compound, space group, system, functional, density of states N(E) averaged over approximately EF ± 0.4 eV [states/eV per atom]
ZrV9Mo2Si4, P1, close pair, r2SCAN meta-GGA, 1.003